Calculated properties

[r2SCAN meta-GGA] MgGaN (magnesium gallium nitride) (P4/nmm, tetragonal): V_zz at the Mg nucleus = 1.59 ×10²¹ V/m², η_Q(Mg) = 0.00, magnitude of e²qQ/h at the Mg site = 7.67 MHz, max. NQR freq. (Mg) = 2.30 MHz, V_zz at the Ga nucleus = -15.5 ×10²¹ V/m², η_Q(Ga) = 0.00
[r2SCAN meta-GGA] Ta5Sn2Si (tantalum tin silicide) (I4/mcm, tetragonal): V_zz at the Sn nucleus = 13.7 ×10²¹ V/m², η_Q(Sn) = 0.34, V_zz at the Si nucleus = 3.59 ×10²¹ V/m², η_Q(Si) = 0.00
[r2SCAN meta-GGA] La-Zn-Sn compound La4ZnSn3 (Pmm2, orthorhombic): V_zz at the Zn nucleus = -2.66 ×10²¹ V/m², η_Q(Zn) = 0.75, magnitude of e²qQ/h at the Zn site = 7.85 MHz, max. NQR freq. (Zn) = 2.16 MHz
[r2SCAN+rVV10] K2Yb2BiSb (potassium ytterbium bismuth antimonide) (P4mm, tetragonal): V_zz at the Bi nucleus = 11.8 ×10²¹ V/m², η_Q(Bi) = 0.00, magnitude of e²qQ/h at the Bi site = 120 MHz, max. NQR freq. (Bi) = 20.0 MHz, V_zz at the Sb nucleus = 4.37 ×10²¹ V/m², η_Q(Sb) = 0.00
[r2SCAN meta-GGA] Pt-Cu-Au compound Pt3Cu2Au (Fddd, orthorhombic): V_zz at the Cu nucleus = -1.52 ×10²¹ V/m², η_Q(Cu) = 0.38, magnitude of e²qQ/h at the Cu site = 8.07 MHz, max. NQR freq. (Cu) = 4.13 MHz
[r2SCAN+rVV10] RbSn2Br5 (rubidium tin bromide) (I4/mcm, tetragonal): V_zz at the Rb nucleus = 0.77 ×10²¹ V/m², η_Q(Rb) = 0.00, magnitude of e²qQ/h at the Rb site = 2.47 MHz, max. NQR freq. (Rb) = 1.24 MHz, V_zz at the Sn nucleus = 12.7 ×10²¹ V/m², η_Q(Sn) = 0.66
[r2SCAN meta-GGA] KLiMnS2 (potassium lithium manganese sulfide) (I-4m2, tetragonal): V_zz at the S nucleus = 3.29 ×10²¹ V/m², η_Q(S) = 0.51, magnitude of e²qQ/h at the S site = 5.52 MHz, max. NQR freq. (S) = 2.88 MHz
[r2SCAN meta-GGA] ZrTi3Se6 (zirconium titanium selenide) (R-3, rhombohedral): V_zz at the Zr nucleus = -9.59 ×10²¹ V/m², η_Q(Zr) = 0.09, magnitude of e²qQ/h at the Zr site = 40.8 MHz, max. NQR freq. (Zr) = 12.2 MHz, V_zz at the Se nucleus = 2.21 ×10²¹ V/m², η_Q(Se) = 0.83